## La2Pd4Sn3Ge (No. 115)
r2SCAN results
width of the energy range where the principal components of Re ε differ in sign: 0.00 eV
average interband contribution to Im(ε) in the 800–2500 nm range: 31

## AgInGa2 (C2/m)
r2SCAN results
width of the energy range where the principal components of Re ε differ in sign: 0.00 eV
average interband contribution to Im(ε) in the 800–2500 nm range: 52

## AuIn (No. 63)
r2SCAN results
width of the energy range where the principal components of Re ε differ in sign: 0.00 eV
average interband contribution to Im(ε) in the 800–2500 nm range: 49